Simulation summary

At the PBEsol level, InGaP2 (space group R3m) shows a unit cell volume (hexagonal axes, 48 atoms) of 1090 Å³.